Task: estimate the r2SCAN result for ZrCo3Si2 (P6/mmm).
Answer: unit cell volume (Z = 1) 75.44 Å³ and volume per atom 12.57 Å³